DFT results

When the Y-Mg-Ni compound Y<sub>4</sub>MgNi (#216) is calculated with r2SCAN, the Y 4d contribution to N(E<sub>F</sub>) in states per eV per Y atom is 1.14 and the Ni 3d contribution to N(E<sub>F</sub>) in states per eV per Ni atom is 0.31.
When neutral V<sub>Ga</sub> (10-fold site) in Cu-Ga compound CuGa<sub>5</sub> (#140) (24-atom cell, Cu-rich growth conditions) is calculated with WC (remark: doubtful: it includes the strain energy of another functional's geometry), the formation enthalpy is 0.01 eV.
We ran HSE06 on NaBiVCl<sub>6</sub> (sodium bismuth vanadium chloride) (#163) and found that its calculated band-gap energy is 3.09 eV.
When the (100) face of Cu-Sn compound Cu<sub>3</sub>Sn (#139) (3.8-Å-thick slab) is calculated with PBEsol, the vacuum work function is 4.36 eV.
When RbNp(AsO<sub>4</sub>)<sub>2</sub> (#148) is calculated with r²SCAN+U, the enthalpy of formation is -2.06 eV per atom.
We ran r²SCAN with HSE06 band edges on Ga on Ta's site in B-Ta2O5 (C2/c) (remark: further charges may be stable) and found that its ZPL of the conduction-band-to-defect transition (initial charge state -1) is 3.46 eV, its lattice reorganization energy λ (e⁻ capture, initial q = -1) is 1.44 eV, its average phonon energy ⟨ħω⟩ for electron trapping at a defect of charge -1 is 53 meV, its lower-bound Huang-Rhys factor for capture of an electron by the defect with charge -1 is 27.5, its classical barrier for nonradiative electron capture in the -1 charge state is 0.70 eV and its E<sub>em</sub> (radiative e⁻ capture, initial charge -1) is 2.02 eV.
When the (10-10) face of MgCuAs (magnesium copper arsenide) (#186) (7.1-Å-thick slab) is calculated with HSE06, the valence band maximum below the vacuum level is 4.61 eV.
We ran r2SCAN on Y2Pt3PdSn2 (P3m1) and found that its bulk modulus B is 134 GPa.